According to DFT-PBE, hexagonal Rh6PbP4 in #187 has a net moment of 0.00 μB/formula unit.
At the DFT-HSE06 level, rhombohedral InAs2O6 in #161 shows a net moment of 0.00 μB/formula unit.
According to DFT-r2SCAN, tetragonal Y4HfN5 in #87 has a net moment of 0.00 μB/formula unit.
According to DFT-r2SCAN, cubic KTlZn2F6 in #225 has a net moment of 0.00 μB/formula unit.
At the DFT-r2SCAN level, Ag2Zn2SiO5 in P1 shows a net moment of 0.00 μB/formula unit.
According to DFT-PBEsol, tetragonal Ni8Li in #139 has a net moment of 4.44 μB/formula unit.
At the DFT-r2SCAN level, monoclinic rhodium diarsenide in #14 shows a net moment of 0.00 μB/formula unit.
According to DFT-PBE, Mn3Ir5C2 in Amm2 (remark: another spin order may be lower) has a net moment of 8.53 μB/formula unit.
According to r²SCAN+U, monoclinic Cs4FeRuO6 in #5 (remark: the magnetic order is undecided) has a net moment of 4.00 μB/formula unit.
According to DFT-PBE, orthorhombic MDH in #31 has a net moment of 0.00 μB/formula unit.
At the DFT-r2SCAN level, monoclinic MgAl3GeN5 in #7 shows a net moment of 0.00 μB/formula unit.
According to r²SCAN+rVV10, triclinic BaSrLaBiO6 in #2 has a net moment of 0.00 μB/formula unit.
At the DFT-r2SCAN level, hexagonal ThGaAl in #194 shows a net moment of 0.00 μB/formula unit.
At the DFT-PBE level, LiCrS2 in C2/m shows a net moment of 0.00 μB/formula unit.
At the DFT-r2SCAN level, hexagonal Ba7Ca2 in #189 shows a net moment of 0.00 μB/formula unit.
At the DFT-r2SCAN level, CuPS in P213 shows a net moment of 0.00 μB/formula unit.
At the DFT-HSE06 level, MgCd2Se3 in Cmc21 shows a net moment of 0.00 μB/formula unit.
According to DFT-r2SCAN, monoclinic Ba2Cu2Cr2Te5S in #6 (remark: another spin order may be lower) has a net moment of 6.00 μB/formula unit.
According to DFT-r2SCAN, tetragonal KCr2H6 in #141 has a net moment of 0.37 μB/formula unit.
According to DFT-r2SCAN, tetragonal PbBiAl2O5F in #83 has a net moment of 0.00 μB/formula unit.
According to DFT-r2SCAN, tetragonal EuNiOSe in #129 has a net moment of 5.01 μB/formula unit.
At the DFT-PBE level, ilmenite-type NiMnO3 in R-3 shows a net moment of 1.0 μB/formula unit.
According to DFT-r2SCAN, tetragonal Li2MgSnS4 in #82 has a net moment of 0.00 μB/formula unit.
At the DFT-PBE level, orthorhombic TiTa2NbO8 in #65 (remark: another spin order may be lower) shows a net moment of 1.16 μB/formula unit.
At the DFT-r2SCAN level, trigonal Sr6YCu3 in #164 shows a net moment of 0.21 μB/formula unit.
At the DFT-PBE level, trigonal Fe3PtSeTe3 in #156 (remark: another spin order may be lower) shows a net moment of 4.51 μB/formula unit.
According to DFT-r2SCAN, tetragonal Pd5Si2F2 in #139 has a net moment of 0.00 μB/formula unit.
According to WC, hexagonal CsRbMn2Br6 in #187 (remark: not the ground state) has a net moment of 10.0 μB/formula unit.
At the DFT-r2SCAN level, orthorhombic V2BeSi3 in #20 shows a net moment of 0.00 μB/formula unit.
At the DFT-r2SCAN level, monoclinic KTh2V3O12 in #15 shows a net moment of 0.00 μB/formula unit.
According to r²SCAN+U, orthorhombic Fe9Ti3O16 in #58 has a net moment of 2.00 μB/formula unit.
According to DFT-HSE06, Ni7Au2 in P-62m (remark: another spin order may be lower) has a net moment of 6.53 μB/formula unit.